Calculated properties

crystal; space group; system; theory; electronic specific heat coefficient Cel/T [mJ/(mol K²)]
cubic Fe3As; Pm-3m; (1 1 1) surface, slab thickness = 8.3 Å; PBEsol+DMFT; 126.92
tetragonal SrRuSi3; I4mm; (1 0 0) surface, slab thickness = 4.2 Å; PBEsol+DMFT; 8.090
monoclinic CoIrGe2; P21; -; PBEsol+DMFT; 1.896
Mg2V3O8; P63mc; -; PBEsol+DMFT; 107.58
Co2PtPd; Pmmm; -; PBEsol+DMFT; 116.16
tetragonal Cu3AlS4; I-42m; +2.25% [001] uniaxial strain, lateral dimensions fixed; PBEsol+DMFT; 15.208
monoclinic CoPdAu2Sn4; C2/m; -; PBEsol+DMFT; 12.192
tetragonal CoNi4Pd; P4/mmm; -; PBEsol+DMFT; 134.34
monoclinic Lu3ScTi2Co6; Cm; -; PBEsol+DMFT; 40.73
cubic V3SnN; Pm-3m; -; PBEsol+DMFT; 14.530
cubic Sc2RuIr; Fm-3m; -; PBEsol+DMFT; 4.792
ScNb2O6; P21/c; -; PBEsol+DMFT; 13.788
orthorhombic ordered Hf0.5Ti0.5WO4; Immm; -; PBEsol+DMFT; 3.768
tetragonal Rh5Ni4; I4/mmm; (0 0 1) surface, slab thickness = 5.5 Å; PBEsol+DMFT; 84.879
lacunar spinel Nb4GaS8; -; -; PBEsol+DMFT; 17.47
monoclinic FeCoRh2As4; Cc; -; PBEsol+DMFT; 14.672
rhombohedral Co6Pd; R-3m; -; PBEsol+DMFT; 105.07
tetragonal Y3RuZn2; P4/mmm; -; PBEsol+DMFT; 11.892
tetragonal HfV3P2; I4mm; (110)-plane biaxial strain: -0.75%; PBEsol+DMFT; 15.240
tetragonal HfTi2In; P4/mmm; -; PBEsol+DMFT; 11.472
tetragonal VNi8; I4/mmm; -; PBEsol+DMFT; 49.221
TiSnPtTe6; Cm; -3.6% biaxial strain in the (010) plane; PBEsol+DMFT; 1.917
hexagonal V4GePN2; P-6m2; -; PBEsol+DMFT; 19.680
trigonal Ti2Co3Ga; P-3m1; -; PBEsol+DMFT; 34.158